[PBEsol] C54-titanium disilicide, biaxially strained by +1% in the (001) plane: density of states N(E) averaged over approximately EF ± 0.2 eV = 0.363 states/eV per atom, unscreened plasma energy averaged over polarisation directions = 5.068 eV, (ρλ)_avg over directions = 12.56 10⁻¹⁶ Ω m², strain energy = 2.932 meV/atom, avg. in-plane stress (+ = tension) = 3.380 GPa [measured: unstrained TiSi2 (Fddd): plasma energy = 4.2 eV (optical)]